## CaCu (space group P21/m), (001) slab, Ca termination above Cu
r²SCAN results
surface relaxation Δz of the outer Ca atoms (relative to the slab center, outward positive): -0.16 Å

## Ti2MnGa (space group P4/mmm), (101) slab, half a layer of Mn termination above Ti
r²SCAN results
surface relaxation Δz of the outer Mn atoms (relative to the slab center, outward positive): -0.34 Å